formula, space group, functional, result
SiGe₂C, P4̄m2, PBE, cell volume (4 atoms) 67.95 Å³; volume per atom 16.99 Å³
CdFeO₂, I4₁22, PET-OMat-S (machine-learned potential), cell volume 233.0 Å³; number of atoms in the cell 16; volume per atom 14.56 Å³
La₂CdS₄, I4̄2d, r2SCAN, cell volume 665.8 Å³; number of formula units Z 4
Ca₂Ti₃O₈, C2/m, r2SCAN+rVV10, cell volume (26 atoms) 316.9 Å³
L12 TiRh₃, -, r2SCAN, cell volume 55.76 Å³; number of atoms in the cell 4
TiSi, Cmmm, PBEsol, cell volume 56.51 Å³; number of formula units Z 2; volume per atom 14.13 Å³
YBiIn₂O₆, P6̄m2, SevenNet-l3i5 (machine-learned potential), cell volume (20 atoms) 303.3 Å³
InGa3Te4, P3m1, PBE+D3(BJ), cell volume 250.0 Å³; number of atoms in the cell 8
ordered RuAl₀.₇₅Ga₀.₂₅, Im3̄m, LDA, cell volume (16 atoms) 207.2 Å³; volume per atom 12.95 Å³
Zr₂HF, P4̄m2, PBEsol, cell volume (Z = 1) 56.41 Å³
ScInSe₂, R3̄m, r2SCAN+rVV10, cell volume (hexagonal axes) 300.1 Å³; number of formula units Z 3
(C₂H₈N)₂(Br₂)Br₂, C2/m, r2SCAN+D4, cell volume 654.2 Å³; number of atoms in the cell 52
CdHgSTe, P3m1, PBEsol, cell volume 117.7 Å³; number of formula units Z 1
cubic PbHfO₃, Pm3̄m, r2SCAN, cell volume (Z = 1) 69.86 Å³
Cs₂TaOBrF₄, I4mm, OFR2, cell volume 429.7 Å³; number of formula units Z 2
TiCu₃, P4/mmm, PBEsol, cell volume (Z = 1) 50.04 Å³